DFT results

Within r2SCAN, CsRbPdSi2 (P3m1) (remark: doubtful) is found to have an ε∞ (isotropic average) of 8.635 and a direction-averaged n(0) of 2.938.